Computed values

cubic Cd₃BeTe₄ in P4̄3m, (100) surface
functional: the study of adsorption in HSE06+D4 (starting from r²SCAN's structures)
energy change on oxygen adsorption using the HSE06 hybrid functional with Grimme's D4 dispersion: 1.10 eV
energy change on sulfur adsorption using the HSE06 hybrid functional with Grimme's D4 dispersion: 0.40 eV
HSE06+D4 adsorption energy difference (O minus S): 0.70 eV

tetragonal Sc₄NiRh₃ in P4/mmm, (104) surface
functional: the study of adsorption in HSE06+D4 (starting from r²SCAN's structures)
energy change on oxygen adsorption using the HSE06 hybrid functional with Grimme's D4 dispersion: -2.44 eV
energy change on nitrogen adsorption using the HSE06 hybrid functional with Grimme's D4 dispersion: -2.44 eV
HSE06+D4 adsorption energy difference (N minus O): 0.00 eV